| Formula | Space group | Method | Result |
|---|---|---|---|
| tetragonal ordered Sr0.2Ca0.8Au | P4/mmm, No. 123 | r2SCAN | nearest neighbours (Ca–Au) 3.10 Å; nearest neighbours (Sr–Au) 3.29 Å |
| tetragonal K2SeCl4 | I4/mmm, No. 139 | r2SCAN+rVV10 | nearest neighbours (Se–Cl) 2.46 Å; nearest neighbours (K–Cl) 3.21 Å |
| MnCo2Zn | Imm2 | r2SCAN | nearest neighbours (Co–Co) 2.37 Å; nearest neighbours (Co–Zn) 2.50 Å; nearest neighbours (Mn–Co) 2.52 Å |
| tetragonal BaZn2In2 | I4/mmm, No. 139 | r2SCAN | nearest neighbours (Zn–In) 2.75 Å; nearest neighbours (Ba–In) 3.66 Å |
| Y6CuSb2 | P-62m | r2SCAN+rVV10 | nearest neighbours (Y–Cu) 2.87 Å; nearest neighbours (Y–Sb) 3.20 Å |
| tetragonal Mg3UN4 | I4/mmm, No. 139 | r2SCAN | nearest neighbours (U–N) 2.04 Å; nearest neighbours (Mg–N) 2.19 Å |
| NbRh6Pt2 | C2/m | r2SCAN | nearest neighbours (Rh–Rh) 2.65 Å; nearest neighbours (Rh–Pt) 2.70 Å; nearest neighbours (Nb–Rh) 2.71 Å |
| tetragonal FeRhPd2 | P4mm, No. 99 | r2SCAN | nearest neighbours (Fe–Rh) 2.54 Å; nearest neighbours (Fe–Pd) 2.62 Å; nearest neighbours (Rh–Pd) 2.78 Å |
| tetragonal Sr6CaMg | I4/mmm, No. 139 | r2SCAN | nearest neighbours (Sr–Ca) 3.82 Å; nearest neighbours (Sr–Mg) 3.82 Å; nearest neighbours (Sr–Sr) 4.28 Å |
| tetragonal SrAgGaSn2 | I-4m2, No. 119 | r2SCAN | nearest neighbours (Ag–Sn) 2.80 Å; nearest neighbours (Ga–Sn) 2.80 Å; nearest neighbours (Sr–Sn) 3.67 Å |
| monoclinic Ca2Au3Zn2 | C2/m, No. 12 | r2SCAN | nearest neighbours (Zn–Zn) 2.57 Å; nearest neighbours (Au–Zn) 2.64 Å; nearest neighbours (Ca–Au) 3.00 Å |
| rhombohedral Sc2Pd6B | R-3m, No. 166 | r2SCAN | nearest neighbours (Pd–B) 2.09 Å; nearest neighbours (Sc–Pd) 2.83 Å |
| tetragonal Rb4Cd3Cl10 | I4/mmm, No. 139 | r2SCAN+rVV10 | nearest neighbours (Cd–Cl) 2.55 Å; nearest neighbours (Rb–Cl) 3.22 Å |
| monoclinic KCoPO4·H2O | Pc, No. 7 | r2SCAN+U | nearest neighbours (H–O) 0.98 Å; nearest neighbours (P–O) 1.52 Å; nearest neighbours (Co–O) 2.04 Å; nearest neighbours (K–O) 2.68 Å |
| hexagonal W3MoTe4Se4 | P-6m2, No. 187 | r2SCAN+rVV10 | nearest neighbours (Mo–Se) 2.55 Å; nearest neighbours (W–Se) 2.56 Å; nearest neighbours (W–Te) 2.70 Å |
| triclinic Rh3IrCu | P-1, No. 2 | r2SCAN | nearest neighbours (Ir–Ir) 2.61 Å; nearest neighbours (Rh–Ir) 2.63 Å; nearest neighbours (Rh–Cu) 2.64 Å; nearest neighbours (Rh–Rh) 2.64 Å |
| monoclinic C15H15Cl5Cu5N3S3 | Cm, No. 8 | r2SCAN+rVV10 | nearest neighbours (N–H) 1.02 Å; nearest neighbours (H–C) 1.08 Å; nearest neighbours (C–C) 1.37 Å; nearest neighbours (C–S) 1.75 Å; nearest neighbours (Cu–Cl) 2.18 Å; nearest neighbours (Cu–S) 2.18 Å |
| Li2BiPaO6 | R-3 | r2SCAN | nearest neighbours (Li–O) 1.95 Å; nearest neighbours (Bi–O) 2.10 Å; nearest neighbours (Pa–O) 2.18 Å |
| monoclinic BaRhBi | C2/m, No. 12 | r2SCAN+rVV10 | nearest neighbours (Rh–Bi) 2.68 Å; nearest neighbours (Ba–Rh) 3.11 Å |
| tetragonal Ti4VSi3 | I4/mcm, No. 140 | r2SCAN | nearest neighbours (Si–Si) 2.45 Å; nearest neighbours (V–V) 2.45 Å; nearest neighbours (V–Si) 2.48 Å; nearest neighbours (Ti–Si) 2.60 Å |
| C10H18O4 | P21/c | r2SCAN+rVV10 | nearest neighbours (H–O) 1.02 Å; nearest neighbours (C–H) 1.09 Å; nearest neighbours (C–O) 1.23 Å |
| monoclinic BiCoPaO5 | C2/c, No. 15 | r2SCAN+U | nearest neighbours (Co–O) 1.93 Å; nearest neighbours (Pa–O) 2.14 Å; nearest neighbours (Bi–O) 2.25 Å |
| tetragonal DyIr2Si2 | I4/mmm, No. 139 | r2SCAN | nearest neighbours (Ir–Si) 2.39 Å; nearest neighbours (Dy–Si) 3.11 Å |
| orthorhombic cuprous sulfide (Cu2S) | Imm2, No. 44 | r2SCAN | nearest neighbours (Cu–S) 2.22 Å |